With r2SCAN, we obtain for Cr3MnNi12 (space group P4/mmm, No. 123) a states at the Fermi level per eV per atom of its element (Cr 3d) of 1.33, a states at the Fermi level per eV per atom of its element (Mn 3d) of 0.20 and a states at the Fermi level per eV per atom of its element (Ni 3d) of 0.96.
With r2SCAN, we obtain for CoRh4Zn2Sn (space group P4/mmm, No. 123) a states at the Fermi level per eV per atom of its element (Co 3d) of 0.47, a states at the Fermi level per eV per atom of its element (Rh 4d) of 0.32, a states at the Fermi level per eV per atom of its element (Zn 3d) of 0.008, a states at the Fermi level per eV per atom of its element (Sn 5s) of 0.025 and a states at the Fermi level per eV per atom of its element (Sn 5p) of 0.096.
Calculations on V3Co3Ga2 (space group Pn-3m, No. 224) with r2SCAN yield a states at the Fermi level per eV per atom of its element (V 3d) of 0.75, a states at the Fermi level per eV per atom of its element (Co 3d) of 0.50, a states at the Fermi level per eV per atom of its element (Ga 4s) of 0.016 and a states at the Fermi level per eV per atom of its element (Ga 4p) of 0.095.
With r2SCAN, we obtain for BaRh2GeAs (space group I4mm, No. 107) a states at the Fermi level per eV per atom of its element (Ba 5d) of 0.52, a states at the Fermi level per eV per atom of its element (Rh 4d) of 0.41, a states at the Fermi level per eV per atom of its element (Ge 4s) of 0.025, a states at the Fermi level per eV per atom of its element (Ge 4p) of 0.29, a states at the Fermi level per eV per atom of its element (As 4s) of 0.028 and a states at the Fermi level per eV per atom of its element (As 4p) of 0.30.
Calculations on Y6CuS4 (space group Cmcm, No. 63) with r2SCAN yield a states at the Fermi level per eV per atom of its element (Y 4d) of 0.75, a states at the Fermi level per eV per atom of its element (Cu 3d) of 0.12 and a states at the Fermi level per eV per atom of its element (S 3p) of 0.071.
With r2SCAN, we obtain for PtAgAu6 (space group P4/mmm, No. 123) a states at the Fermi level per eV per atom of its element (Pt 5d) of 0.24, a states at the Fermi level per eV per atom of its element (Ag 4d) of 0.024 and a states at the Fermi level per eV per atom of its element (Au 5d) of 0.10.
With r2SCAN, we obtain for LaRhGeO (space group P4/nmm, No. 129) a states at the Fermi level per eV per atom of its element (La 5d) of 0.12, a states at the Fermi level per eV per atom of its element (La 4f) of 0.032, a states at the Fermi level per eV per atom of its element (Rh 4d) of 0.35, a states at the Fermi level per eV per atom of its element (Ge 4s) of 0.045, a states at the Fermi level per eV per atom of its element (Ge 4p) of 0.37 and a states at the Fermi level per eV per atom of its element (O 2p) of 0.041.
With r2SCAN, we obtain for La3Pt5 (space group C2/m, No. 12) a states at the Fermi level per eV per atom of its element (La 5d) of 0.42, a states at the Fermi level per eV per atom of its element (La 4f) of 0.042 and a states at the Fermi level per eV per atom of its element (Pt 5d) of 0.17.
Calculations on CrPt6Ga (space group P4/mmm, No. 123) with r2SCAN yield a states at the Fermi level per eV per atom of its element (Cr 3d) of 2.35, a states at the Fermi level per eV per atom of its element (Pt 5d) of 1.05, a states at the Fermi level per eV per atom of its element (Ga 4s) of 0.047 and a states at the Fermi level per eV per atom of its element (Ga 4p) of 0.15.
With r2SCAN, we obtain for SrCu3Sn2 (space group C2/m, No. 12) a states at the Fermi level per eV per atom of its element (Sr 4d) of 0.43, a states at the Fermi level per eV per atom of its element (Cu 3d) of 0.11, a states at the Fermi level per eV per atom of its element (Sn 5s) of 0.028 and a states at the Fermi level per eV per atom of its element (Sn 5p) of 0.53.
Calculations on K3Cu8S6 (space group C2/m) with r2SCAN yield a states at the Fermi level per eV per atom of its element (Cu 3d) of 0.33 and a states at the Fermi level per eV per atom of its element (S 3p) of 0.49.
Calculations on La2IrGa2 (space group C2/m, No. 12) with r2SCAN yield a states at the Fermi level per eV per atom of its element (La 5d) of 0.76, a states at the Fermi level per eV per atom of its element (La 4f) of 0.10, a states at the Fermi level per eV per atom of its element (Ir 5d) of 0.41, a states at the Fermi level per eV per atom of its element (Ga 4s) of 0.041 and a states at the Fermi level per eV per atom of its element (Ga 4p) of 0.61.
With r2SCAN, we obtain for ScHfAu2 (space group P4/mmm, No. 123) a states at the Fermi level per eV per atom of its element (Sc 3d) of 1.10, a states at the Fermi level per eV per atom of its element (Hf 5d) of 1.43 and a states at the Fermi level per eV per atom of its element (Au 5d) of 0.13.
Calculations on Cr4Ni (space group Fmmm) with r2SCAN yield a states at the Fermi level per eV per atom of its element (Cr 3d) of 0.35 and a states at the Fermi level per eV per atom of its element (Ni 3d) of 1.03.
Calculations on Ba4AsI2Cl (space group P2/m, No. 10) with r2SCAN+rVV10 yield a states at the Fermi level per eV per atom of its element (Ba 5d) of 0.81, a states at the Fermi level per eV per atom of its element (As 4s) of 0.004, a states at the Fermi level per eV per atom of its element (As 4p) of 0.059, a states at the Fermi level per eV per atom of its element (I 5p) of 0.037 and a states at the Fermi level per eV per atom of its element (Cl 3p) of 0.028.
Calculations on Sc4SnSbN2 (space group P-6m2, No. 187) with r2SCAN yield a states at the Fermi level per eV per atom of its element (Sc 3d) of 0.79, a states at the Fermi level per eV per atom of its element (Sn 5s) of 0.017, a states at the Fermi level per eV per atom of its element (Sn 5p) of 0.17, a states at the Fermi level per eV per atom of its element (Sb 5s) of 0.021, a states at the Fermi level per eV per atom of its element (Sb 5p) of 0.48 and a states at the Fermi level per eV per atom of its element (N 2p) of 0.045.
Calculations on MnPd3Sb (space group P4/mmm, No. 123) with r2SCAN yield a states at the Fermi level per eV per atom of its element (Mn 3d) of 0.43, a states at the Fermi level per eV per atom of its element (Pd 4d) of 0.48, a states at the Fermi level per eV per atom of its element (Sb 5s) of 0.049 and a states at the Fermi level per eV per atom of its element (Sb 5p) of 0.83.
With r2SCAN, we obtain for FeB-type YbCu a states at the Fermi level per eV per atom of its element (Yb 5d) of 0.55, a states at the Fermi level per eV per atom of its element (Yb 4f) of 0.75 and a states at the Fermi level per eV per atom of its element (Cu 3d) of 0.055.
With r2SCAN, we obtain for Pd3PtAu (space group P21/c) a states at the Fermi level per eV per atom of its element (Pd 4d) of 1.18, a states at the Fermi level per eV per atom of its element (Pt 5d) of 1.55 and a states at the Fermi level per eV per atom of its element (Au 5d) of 0.32.
With r2SCAN, we obtain for Y4Mg3Cu (space group P4/mmm) a states at the Fermi level per eV per atom of its element (Y 4d) of 1.03 and a states at the Fermi level per eV per atom of its element (Cu 3d) of 0.11.
With r2SCAN, we obtain for CaYPd4 (space group F-43m, No. 216) a states at the Fermi level per eV per atom of its element (Ca 3d) of 0.22, a states at the Fermi level per eV per atom of its element (Y 4d) of 0.81 and a states at the Fermi level per eV per atom of its element (Pd 4d) of 0.38.
With r2SCAN, we obtain for La2RhGa7 (space group P-4m2, No. 115) a states at the Fermi level per eV per atom of its element (La 5d) of 0.49, a states at the Fermi level per eV per atom of its element (La 4f) of 0.084, a states at the Fermi level per eV per atom of its element (Rh 4d) of 0.65, a states at the Fermi level per eV per atom of its element (Ga 4s) of 0.036 and a states at the Fermi level per eV per atom of its element (Ga 4p) of 0.19.
With r2SCAN, we obtain for Pd7Bi2Se2 (space group C2/m) a states at the Fermi level per eV per atom of its element (Pd 4d) of 0.27, a states at the Fermi level per eV per atom of its element (Bi 6s) of 0.046, a states at the Fermi level per eV per atom of its element (Bi 6p) of 0.48 and a states at the Fermi level per eV per atom of its element (Se 4p) of 0.36.
With r2SCAN, we obtain for HfRuIrZn (space group F-43m, No. 216) a states at the Fermi level per eV per atom of its element (Hf 5d) of 0.57, a states at the Fermi level per eV per atom of its element (Ru 4d) of 0.96, a states at the Fermi level per eV per atom of its element (Ir 5d) of 0.47 and a states at the Fermi level per eV per atom of its element (Zn 3d) of 0.022.